Simulation summary

At the DFT-HSE06 level, CuSnSb2 (space group #122) (remark: doubtful: it includes the strain energy of another functional's geometry) shows an energy of formation of 0.07 eV/atom.
According to r2SCAN+rVV10, KNa4GeAs3 (space group #62) has an elastic constant (C44) of 9.5 GPa, an elastic constant (C55) of 17.6 GPa and an elastic constant (C66) of 6.9 GPa.
At the r2SCAN+SOC level, Ca4MgAg (space group P4/mmm) shows an energy of formation of -0.12 eV/atom.
According to DFT-r2SCAN, Co2AlSi (space group #123) has a shear modulus of 120 GPa, a Young's modulus of 304 GPa, a Poisson ratio of 0.26, a density of 6.59 g/cm³, a hydrostatic bulk modulus of 213 GPa and a universal anisotropy index of 0.30.
At the DFT-r2SCAN level, YbPtSn (space group #189) shows a mean Bader charge (Yb) of 1.45 e, a mean Bader charge (Pt) of -1.59 e and a mean Bader charge (Sn) of 0.13 e.
According to r2SCAN shifted to the HSE06 gap, KEuBeF6 (space group P21/m) has a refractive index at long wavelengths of 1.42, an electronic permittivity of 2.01, a refractive index at 589 nm of 1.42, a birefringence at long wavelengths of 0.015, a birefringence at 589 nm of 0.015 and a Abbe number of 130.
According to r2SCAN with HSE06 band edges, interstitial hydrogen in perovskite potassium magnesium trifluoride (in the growth limit that most favours this defect) has a formation energy with Fermi level in mid gap of 2.36 eV.
At the HSE06+SOC level, SrCaAs2 (space group #189) shows a undoped carriers of each sign (300 K) of 3.3e+14 per cm³, a undoped carriers of each sign (600 K) of 2.6e+17 per cm³ and a undoped carriers of each sign (900 K) of 3.2e+18 per cm³.
At the r2SCAN+rVV10 level, YPSe2S2 (space group #2) (at T = 300 K) shows a lattice thermal conductivity (a) of 3.0 W/(m K), a lattice thermal conductivity (b) of 2.5 W/(m K) and a lattice thermal conductivity (c) of 0.92 W/(m K).
According to DFT-r2SCAN, Ca2Rh4GeAs3 (space group P-4m2) has an elastic constant (C11) of 175 GPa, an elastic constant (C12) of 93.4 GPa, an elastic constant (C13) of 109 GPa, an elastic constant (C33) of 202 GPa, an elastic constant (C44) of 50.1 GPa and an elastic constant (C66) of 47.0 GPa.
According to DFT-r2SCAN, a (110)-oriented EuSi6 surface (space group #63) (2 Si termination above Eu) has an outer atoms move out from slab middle (Si) of -0.49 Å.
At the DFT-HSE06 level, Bi25TiO39 (space group #1) shows a calculated band gap of 0.00 eV.